Calculated properties

DFT (r2SCAN) run on YF3 (Pnma), Sn migration by the interstitial mechanism, orthorhombic, charge 0 finished: migration energy along [0 1 0] = 0.76 eV, upper limit of the migration energy for three-dimensional diffusion = 1.45 eV
CCSD(T) embedded in RPA+ run on α-quartz SiO2, interstitial iron (Fe_i) diffusion, q=+2, unpaired electrons: 4 (remark: this method missed its lab check) finished: migration energy along the [0 0 1] direction = 0.08 eV
DFT (r2SCAN) run on bulk 2H-WSe2, interstitial molybdenum (Mo_i) diffusion, q=+2, unpaired electrons: 4 (remark: r2SCAN's barrier changed by -0.13 eV from the smaller supercell to the larger, so it may not be converged in the cell's size) finished: ΔE_m for migration in the (0 0 1) plane = 0.92 eV, upper limit of the migration energy for three-dimensional diffusion = 3.35 eV
HSE06 on a learned potential's paths run on Ba2Al6O11 (No. 58), interstitial barium (Ba_i) diffusion, ion charge: 2, path: the easiest finished: migration energy = 1.84 eV
DFT (r2SCAN) run on fluorite-type CaF2, interstitial chlorine (Cl_i) diffusion, q=-1 (remark: In r2SCAN a form with the displaced host atom further from the guest, or the host further rearranged, lies up to 0.5 eV below the lowest compact form; The lowest form's or the saddle's largest moves, in the smaller cell and then in HSE06, add up to over 0.8 Å, so HSE06's value is less sure) finished: E_m (3D) = 0.47 eV
RPA+ on HSE06's orbitals run on rutile TiO2, interstitial manganese (Mn_i) diffusion, q=+3, unpaired electrons: 4 (remark: this method missed its lab check) finished: migration energy along the [0 0 1] direction = 0.57 eV
DFT (r2SCAN) run on Pt, diffusion of the Ni_Pt-V_Pt complex finished: E_m (3D) = 1.09 eV, highest transition-state energy among solute hops = 0.89 eV, activation energy for diffusion = 1.67 eV, energy required to form a vacancy = 0.58 eV, impurity-vacancy binding energy (positive for attraction) = 0.00 eV; vs experiment: Pt (Fm-3m): activation energy of diffusion 43.1 kcal/mol (for Ni, 15 at.% Ni)
DFT (r2SCAN) run on corundum Al2O3, interstitial copper (Cu_i) diffusion, q=+2, unpaired electrons: 1 finished: E_m (3D) = 2.09 eV
RPA+ on r2SCAN's orbitals run on ZnO, F migration by the vacancy mechanism, wurtzite, on O's site, paired with a vacancy of O, charge +1 (remark: this method missed its lab check) finished: ΔE_m for migration in the (0 0 1) plane = 2.59 eV
hybrid DFT (HSE06) run on BN (F-43m), Hf migration by the interstitial mechanism, zinc-blende, charge +4 finished: E_m (3D) = 4.28 eV
hybrid DFT (HSE06) run on GaN, diffusion of the Zn_Ga-V_Ga complex, q=-4 (remark: The guest and the vacancy have formal charges of one sign, so they may repel, and be kept together only by the definition; this method missed its lab check) finished: ΔE_m for migration in the (0 0 1) plane = 2.29 eV
DFT (r2SCAN) run on zincblende BAs, interstitial vanadium diffusion, q=0, unpaired electrons: 1 (remark: If the spin changes on the way, to 3 unpaired electrons, the barrier in r2SCAN could be as low as 2.75 eV; If the spin changes on the way, to 3 unpaired electrons, the barrier in HSE06 could be as low as 2.60 eV) finished: E_m (3D) = 3.06 eV